Simulation summary

[Boltzmann equation in PET-MAD, on a structure that the potential relaxed and DFT didn't] HfSi2As2S2 [P-3m1, No. 164], temperature: 300: mean lattice thermal conductivity κ_L at 300 K (BTE, machine learning potential) = 25.00 W/mK, κ_ph at 300 K along the most thermally conductive direction, from the BTE using a machine learning potential (MLP) = 37.18 W/mK, lowest principal lattice thermal conductivity (LTC) at 300 K from a phonon BTE calculation with a machine learning potential (MLP) = 0.64 W/mK, ratio of maximum to minimum directional lattice thermal conductivity at 300 K from the Boltzmann transport equation with a machine learning interatomic potential = 57.98, mean phonon thermal conductivity κ_ph at 300 K for isotopically pure material (Boltzmann transport, machine-learned force field) = 25.35 W/mK, mode-averaged relative phonon linewidth ⟨Γ/ω⟩ (MLFF + BTE, 300 K) = 1.10 %
[BEEF-vdW] Co4PtCu [Pmm2, No. 25]: electronic DOS in a window of about ±0.2 eV centered on the Fermi energy = 1.008 states/eV per atom, degree of spin polarisation around E_F = -67.52 %, maximum local spin moment = 1.810 μB
[r2SCAN meta-GGA] Ti4NbFe5 [P4/mmm, No. 123]: product of resistivity and electron mean free path along the least favourable axis = 28.2 ×10⁻¹⁶ Ω m²
[r²SCAN+rVV10] K6MnTe4 [P6_3mc, No. 186], for T = 300 K: κ_lat (a axis) = 0.67 W/mK, phonon thermal conductivity along b = 0.67 W/mK, κ_L along c = 0.68 W/mK
[r²SCAN with HSE06 band edges] SrS2 [I4/mcm, No. 140], S-site P (P_S), under the most favorable growth conditions for the defect (remark: further charges may be stable): defect formation energy E^f for a mid-gap Fermi level = 3.05 eV
[r²SCAN+D3(BJ)] HfNAt, 2D sheet: CBM depth below vacuum = 3.73 eV
[r²SCAN + spin-orbit coupling] Li2CuCl3 [Imm2, No. 44]: VB spin splitting = 30 meV, valence-band linear Rashba/Dresselhaus spin-splitting coefficient = 0.34 eV Å, spin splitting Δ_CB = 0.00 meV
[r2SCAN meta-GGA] Pd7InSn2 [I4/mmm, No. 139]: plasma frequency ω_p = 5.36 eV, r.m.s. Fermi speed = 7.79 ×10⁵ m/s, ρλ = 14.0 ×10⁻¹⁶ Ω m², smallest principal plasma frequency = 4.93 eV, plasma frequency along the direction where it is highest = 6.13 eV, ρλ product along the best axis = 10.9 ×10⁻¹⁶ Ω m²
[r²SCAN + spin-orbit coupling] Na5H7Se4O18 [P-1, No. 2], hole transport (remark: The holes are so heavy that they may hop rather than move in bands, which the calculation assumes): (PF/τ)_max (300 K) = 7.5 ×10¹⁰ W/(m K² s), (PF/τ)_max (600 K) = 6.3 ×10¹⁰ W/(m K² s), (PF/τ)_max (900 K) = 5.4 ×10¹⁰ W/(m K² s)
[r2SCAN meta-GGA] BaBiO2(NO3) [Cm, No. 8]: centre wavenumber of the strongest Raman band = 158 cm⁻¹, percent of the area under the Raman spectrum due to the strongest band = 11, scattering efficiency per unit path length and solid angle of the strongest Raman peak = 110 ×10⁻⁹ per cm per sr, Raman scattering efficiency integrated over the whole spectrum = 1000 ×10⁻⁹ per cm per sr, Tr(ε_∞)/3 = 3.38
[r2SCAN meta-GGA] NdNiSb2 [P4/nmm, No. 129]: Nd 5d partial density of states at the Fermi level per eV per Nd atom = 0.57, Ni 3d partial density of states at the Fermi level per eV per Ni atom = 0.82, Sb 5s partial density of states at the Fermi level per eV per Sb atom = 0.029, Sb 5p partial density of states at the Fermi level per eV per Sb atom = 0.36
[r2SCAN meta-GGA] Ti5NbIr6 [Immm]: bulk elastic modulus = 250 GPa
[r²SCAN+U+rVV10] Mn5SnO12 [C2/m], at 600 K: κ_lat (a axis) = 27 W/mK, phonon thermal conductivity along b = 26 W/mK, κ_L along c = 1.7 W/mK
[DFT (PBEsol)] VNb2 [I4/mmm]: bulk elastic modulus = 184 GPa
[r²SCAN+rVV10] SbSiTe3 [R-3, No. 148]: modulus of elasticity in shear = 14 GPa, Young's modulus E = 34.5 GPa
[r²SCAN+rVV10] KSn(C2O4)F [P2_1/c, No. 14], (100)-oriented surface, outermost layer Sn, subsurface O, from the bulk band edges: CBM depth below vacuum = 2.99 eV
[r²SCAN+U] Mg2CoV2O8 [Cmce, No. 64]: conduction-band density-of-states effective mass = 6.7 m₀, CB effective density of states at 300 K = 4.3e+20 cm^-3, energy of the next same-spin conduction band above the lowest conduction band = 0.00 eV, separation between the spin-up and spin-down conduction band minima = 0.01 eV, hole effective mass m_h* = 3.7 m₀, m*_DOS,h = 3.4 m₀
[r2SCAN meta-GGA] Rh contact on GaP(110): interfacial energy per unit area (γ_int) = -0.72 J/m^2
[vdW-DF2] A-type Pr2O3 [P-3m1, No. 164]: heat of formation = -3.64 eV per atom [experiment: formation enthalpy -1820 kJ/mol (A-type (hexagonal), 298.15 K)]
[Boltzmann equation in r²SCAN] BaCd2Sb2 [P6_3/mmc, No. 194] (remark: without scattering by electrons; metallic, and in good metals electrons carry most of the heat; the lattice part leaves out scattering by electrons, so may be too high): ratio of maximum to minimum directional lattice thermal conductivity at 300 K from the Boltzmann transport equation with the r2SCAN functional = 1.39, minimum over directions of the lattice thermal conductivity κ_l at 300 K from r2SCAN Boltzmann transport = 1.62 W/mK, orientationally averaged κ_lat at 300 K from r2SCAN = 2.04 W/mK
[r2SCAN meta-GGA] Y2O2(CN2) [P6_3/mmc, No. 194]: conduction-band density-of-states effective mass = 0.85 m₀, CB effective density of states at 300 K = 2e+19 cm^-3, energy separation to the next conduction band = 0.00 eV, hole effective mass m_h* = 2.8 m₀, m*_DOS,h = 7.0 m₀, effective valence band density of states (300 K) = 4.6e+20 cm^-3
[r2SCAN meta-GGA] TaNb9 [P4/mmm, No. 123]: Ta 5d partial density of states at the Fermi level per eV per Ta atom = 1.16, Nb 4d partial density of states at the Fermi level per eV per Nb atom = 1.19
[r2SCAN meta-GGA] Ni2IrSb6 [P-31m, No. 162] (remark: metallic, and in good metals electrons carry most of the heat): bulk-to-shear modulus ratio = 1.53, longitudinal sound velocity = 4.76 km s⁻¹, v_t = 2.81 km s⁻¹, mean sound speed = 3.11 km s⁻¹, Θ_D = 333 K, lower limit of lattice thermal conductivity = 0.75 W/mK
[HSE06 hybrid DFT] LiTl2MnI6 [P-1, No. 2]: largest unsigned sphere-projected magnetic moment among manganese sites = 4.36 μB